First-principles data

compound  symmetry  case  functional  remark  highest optical phonon frequency at Γ [cm^-1]
Zn2GaAl2  P-3m1  -  SevenNet-l3i5 (machine-learned potential)  without LO-TO splitting  231
HfTiRuPtSb2  Cc  +1.6% uniaxial strain along [010]  PBEsol  without LO-TO splitting  251
Cd5STe4  R3m  +1.6% uniaxial strain along [1-100], other dimensions held  CHGNet 0.3.0 (machine-learned potential)  without LO-TO splitting  195
Ba4Sn2SO7  C2/m  -  PET-MAD-S 1.6 (machine-learned potential)  without LO-TO splitting  636
Cu2Te2S  C2/m  -  r2SCAN  without LO-TO splitting  282
mercuric sulfate  Pmn2_1  -  r2SCAN  without LO-TO splitting  1129
InAl3P3As  Amm2  at 0.5 GPa  r2SCAN  without LO-TO splitting  421
CdAg2ZrS4  I-4  on the lattice of CdAg2TiS4  r2SCAN  without LO-TO splitting  378